compound	symmetry	theory	remark	result
Ti4SnN2Se	P-6m2	DFT (r2SCAN)	metallic, and in good metals electrons carry most of the heat	bulk-to-shear modulus ratio 1.64; longitudinal acoustic velocity 6.78 km s⁻¹; transverse sound velocity 3.93 km s⁻¹; vm 4.36 km s⁻¹; TD 541 K; minimum lattice thermal conductivity κ_min 1.4 W/mK
Co3FeS4	P-43m	DFT (r2SCAN)	-	net magnetization 0.4 μB per atom
V2AlO	P63/mmc	hybrid DFT (HSE06)	doubtful: it includes the strain energy of another functional's geometry	formation enthalpy -1.1 eV per atom
AlAs0.5Sb0.5/MgS0.75Te0.25 on InP(110)	-	HSE06 + SOC	this method failed a lab check: barrier for electrons	conduction band offset (second layer relative to the first layer) -0.045 eV